Calculated properties

| Crystal | Space group | System | Method | Change in total magnetization of the cell upon insertion of one Si atom [μB] |
|---|---|---|---|---|
| Ba6 Fe4 La2 O15 | Cc | Si in an interstitial position (Si_i) | r²SCAN+U | 0.00 |